First-principles data

[AM05] intermetallic PrNi5 [P6/mmm]: cell volume = 81.30 Å³, number of atoms in the cell = 6
[DFT (PBEsol)] Hf2NCl2 [P-3m1]: cell volume (5 atoms) = 89.60 Å³
[r2SCAN meta-GGA] Ti3PtN [R-3c]: cell volume (hexagonal axes, Z = 6) = 408.6 Å³
[DFT (PBEsol)] intermetallic VMnFeAl [F-43m]: cell volume (Z = 4) = 183.9 Å³
[r2SCAN meta-GGA] Y15GaZr16O56 (yttrium gallium zirconium oxide) [R-3m]: cell volume (hexagonal axes, Z = 3) = 3453 Å³
[r2SCAN meta-GGA] intermetallic ScNiCu [Cmcm]: cell volume (Z = 4) = 174.2 Å³, volume per atom = 14.52 Å³
[DFT (PBE)] intermetallic MnFePd2 [I-4m2]: cell volume (8 atoms) = 114.7 Å³
[r2SCAN meta-GGA] InAl5PSb5 [P3m1]: cell volume (12 atoms) = 345.8 Å³
[r2SCAN+rVV10] Cs3GaSe3 (cesium gallium selenide) [C2/m]: cell volume (Z = 4) = 1064 Å³
[PBE0] ScGaO3 (scandium gallium oxide) [P63cm]: cell volume (Z = 6) = 325.5 Å³
[BEEF-vdW] intermetallic NiAg4Sn [C2/m]: cell volume (Z = 2) = 218.3 Å³
[PET-OMAD-S (machine-learned potential)] body-centered cubic Li: cell volume (2 atoms) = 40.49 Å³
[PBE+D3(BJ)] SbScSe2Te [R3m]: cell volume (hexagonal axes, Z = 3) = 393.4 Å³
[r2SCAN+rVV10] Pd5Te [C2/m]: cell volume (12 atoms) = 188.9 Å³
[r2SCAN+rVV10] Zn2TeSe [R3m]: cell volume (hexagonal axes) = 303.0 Å³, number of formula units Z = 3, volume per atom = 25.25 Å³
[vdW-DF2] intermetallic NbPd4 [I4/m]: cell volume = 170.1 Å³, number of formula units Z = 2
[r2SCAN meta-GGA] CsCd3ScTe5 (cesium cadmium scandium telluride) [R3m]: cell volume (hexagonal axes, 30 atoms) = 1078 Å³
[EAM (force field)] intermetallic FeCo3PtNi3 [P4mm]: cell volume (Z = 1) = 90.71 Å³
[r2SCAN meta-GGA] intermetallic Ba2PdAgAl6 [R-3m]: cell volume (hexagonal axes) = 708.3 Å³, number of formula units Z = 3
[PBEsol+D3(BJ)] zinc-blende CdS [F-43m]: cell volume (Z = 4) = 193.3 Å³
[WC] BeMg3O4 (beryllium magnesium oxide) [I-42m]: cell volume = 171.0 Å³, number of atoms in the cell = 16
[r2SCAN meta-GGA] BaSrTi2O6 (barium strontium titanium oxide) [P4/mmm]: cell volume = 123.3 Å³, number of atoms in the cell = 10
[DFT (PBE)] Nb3Sb [Pm-3n]: cell volume = 148.3 Å³, number of atoms in the cell = 8
[DFT (PBE)] HgBi2O6 [P42/mnm]: cell volume = 269.1 Å³, number of formula units Z = 2, volume per atom = 14.95 Å³